{"formula": "Cs2Rb2AuBr3", "sg": "Cmmm", "xc": "r2SCAN+D3(BJ)", "volume of the unit cell [Å³]": 706.8, "number of atoms in the cell": 16, "volume per atom [Å³]": 44.17}
{"formula": "HfO(C2O4)", "sg": "C2/c", "xc": "r2SCAN+rVV10", "volume of the unit cell (32 atoms) [Å³]": 391.7, "volume per atom [Å³]": 12.24}
{"formula": "CaAg3F6", "sg": "Cmmm", "xc": "r2SCAN", "unit cell volume [Å³]": 315.2, "number of formula units Z": 2}
{"formula": "SrCu2Al9", "sg": "P6/mmm", "xc": "r2SCAN", "volume of the unit cell (12 atoms) [Å³]": 217.5}
{"formula": "Na2NiV2F14", "sg": "C2/m", "xc": "PBE+U", "cell volume V (38 atoms) [Å³]": 522.5}
{"formula": "Hf2B2H", "sg": "P-6m2", "xc": "rev-vdW-DF2", "unit cell volume (Z = 1) [Å³]": 54.50}
{"formula": "Ba2NbO4", "sg": "I4/mmm", "xc": "r2SCAN", "unit-cell volume [Å³]": 225.4, "number of formula units Z": 2}
{"formula": "HfNiAl", "sg": "Imma", "xc": "r2SCAN", "unit cell volume (Z = 4) [Å³]": 180.7}
{"formula": "Ba2Pd5B4", "sg": "C2/m", "xc": "r2SCAN", "volume of the conventional unit cell [Å³]": 360.6, "number of formula units Z": 2}
{"formula": "BaCP2", "sg": "R-3m", "xc": "MACE-MPA-0 (machine-learned potential)", "unit-cell volume (hexagonal axes, Z = 3) [Å³]": 400.1}
{"formula": "NiAs-type vanadium monosulfide", "xc": "PBEsol", "unit cell volume [Å³]": 51.03, "number of atoms in the cell": 4}
{"formula": "BiScSe3", "sg": "Pnma", "xc": "r2SCAN+rVV10", "conventional cell volume (Z = 4) [Å³]": 530.0, "volume per atom [Å³]": 26.50}